Sr8Fe2As2S7 [C2/m] / r2SCAN+rVV10 / net magnetic moment μ: 0.00 μB per atom
NaPb2GdTe4 [I4/mmm] / r2SCAN+rVV10 / net magnetic moment μ: 0.00 μB per atom
FeOsB4 [Pmn21] / r²SCAN / net magnetic moment μ: 0.00 μB per atom
Fe5CoP2 [P1] / r²SCAN / net magnetic moment μ: 1.61 μB per atom
LiHg3 [P63/mmc] / r²SCAN / net magnetic moment μ: 0.00 μB per atom
Y3Ru2Ge3 [Cmcm] / r²SCAN / net magnetic moment μ: 0.00 μB per atom
BaPtCd [Pnma] / GGA-PBE / net magnetic moment μ: 0.00 μB per atom
BaPdAg3 [I4mm] / r²SCAN / net magnetic moment μ: 0.00 μB per atom
ZnMn2S4 [Fd-3m] / r²SCAN / net magnetic moment μ: 1.14 μB per atom
CsLuHfO4 [P2/c] / r²SCAN / net magnetic moment μ: 0.00 μB per atom
Ac(CN2)Cl [P21/m] / r²SCAN / net magnetic moment μ: 0.00 μB per atom
LuBiO2Te [Cmcm] / r2SCAN+D4 / net magnetic moment μ: 0.00 μB per atom
LaRuRh2Ge2 [Cmmm] / r²SCAN / net magnetic moment μ: 0.00 μB per atom
PtInCl7 [C222] / r2SCAN+rVV10 / net magnetic moment μ: 0.00 μB per atom
AcN [Fm-3m] / r2SCAN+rVV10 / net magnetic moment μ: 0.00 μB per atom
AgScSe2 [P-421m] / r²SCAN / net magnetic moment μ: 0.00 μB per atom